DFT results

1. MnLi₂GeSe₄ (space group Pmn2₁, #31): r2SCAN hole mass parallel to the c-axis 1.5 mₑ, mh* along b 2.5 mₑ, hole effective mass along a 3.3 mₑ
2. RuIn₂K₂O₆ (space group C2/m, #12): r2SCAN hole effective mass along a 0.88 mₑ, mh* along b 1.6 mₑ